{"compound": "Nb4AlC3", "space_group": "P63/mmc", "system": "dilute O solute on C's site", "method": "r2SCAN meta-GGA", "remark": "with a chemical potential of -1.01 eV for the replaced atom", "solution enthalpy referenced to the pure solute element [eV]": -3.46}
{"compound": "TiVMn2", "space_group": "P4/mmm", "system": "dilute Au solute", "method": "r2SCAN meta-GGA", "remark": "it replaces Ti; with a chemical potential of -0.21 eV for the replaced atom", "solution enthalpy referenced to the pure solute element [eV]": -0.46}
{"compound": "ZrAl8C7", "space_group": "R-3m", "system": "dilute Cu solute", "method": "r2SCAN meta-GGA", "remark": "it replaces Al; with a chemical potential of -0.39 eV for the replaced atom", "solution enthalpy referenced to the pure solute element [eV]": 2.52}
{"compound": "tetragonal AlTiN2", "space_group": "P4/mmm, No. 123", "system": "dilute B_N defect", "method": "r2SCAN meta-GGA", "remark": "with a chemical potential of -2.84 eV for the replaced atom", "solution enthalpy referenced to the pure solute element [eV]": -0.11}
{"compound": "L10 MnGa", "system": "isolated Si solute atom", "method": "r2SCAN meta-GGA", "remark": "it replaces Ga; with a chemical potential of -0.36 eV for the replaced atom", "solution enthalpy referenced to the pure solute element [eV]": -0.30}
{"compound": "beta-Mg17Al12", "system": "isolated Sb solute atom", "method": "r2SCAN meta-GGA", "remark": "it replaces Al; with a chemical potential of 0.0 eV for the replaced atom", "solution enthalpy referenced to the pure solute element [eV]": 0.15}
{"compound": "monoclinic V3Se4", "space_group": "C2/m, No. 12", "system": "isolated Si solute atom", "method": "r2SCAN meta-GGA", "remark": "it replaces V; with a chemical potential of -1.92 eV for the replaced atom", "solution enthalpy referenced to the pure solute element [eV]": 0.30}
{"compound": "hexagonal tantalum diboride", "system": "isolated Cr solute atom", "method": "r2SCAN meta-GGA", "remark": "it replaces Ta; with a chemical potential of -1.32 eV for the replaced atom", "solution enthalpy referenced to the pure solute element [eV]": -0.63}
{"compound": "L12-ordered Mn3Ir", "system": "isolated Cr solute atom", "method": "r2SCAN meta-GGA", "remark": "it replaces Mn; with a chemical potential of -0.23 eV for the replaced atom", "solution enthalpy referenced to the pure solute element [eV]": -0.10}
{"compound": "orthorhombic MnFe6Ga6", "space_group": "Immm, No. 71", "system": "isolated S solute atom", "method": "r2SCAN meta-GGA", "remark": "it replaces Ga; with a chemical potential of -0.14 eV for the replaced atom", "solution enthalpy referenced to the pure solute element [eV]": -0.51}
{"compound": "orthorhombic Sc5Ge4", "space_group": "Pnma, No. 62", "system": "isolated Ca solute atom", "method": "r2SCAN meta-GGA", "remark": "it replaces Sc; with a chemical potential of -1.18 eV for the replaced atom", "solution enthalpy referenced to the pure solute element [eV]": -0.64}
{"compound": "MnB", "space_group": "Cmcm", "system": "dilute Ga solute", "method": "r2SCAN meta-GGA", "remark": "it replaces Mn; with a chemical potential of -0.82 eV for the replaced atom", "solution enthalpy referenced to the pure solute element [eV]": 1.78}
{"compound": "hexagonal aluminium diboride", "space_group": "P6/mmm, No. 191", "system": "isolated Ga solute atom", "method": "r2SCAN meta-GGA", "remark": "it replaces Al; with a chemical potential of 0.0 eV for the replaced atom", "solution enthalpy referenced to the pure solute element [eV]": 1.56}
{"compound": "Nb3Cr3N", "space_group": "Fd-3m", "system": "dilute Ir solute", "method": "r2SCAN meta-GGA", "remark": "it replaces Cr; with a chemical potential of 0.0 eV for the replaced atom", "solution enthalpy referenced to the pure solute element [eV]": -1.52}
{"compound": "orthorhombic HfMoN2", "space_group": "Pnma, No. 62", "system": "isolated Sc solute atom", "method": "r2SCAN meta-GGA", "remark": "it replaces Hf; with a chemical potential of -2.92 eV for the replaced atom", "solution enthalpy referenced to the pure solute element [eV]": -3.71}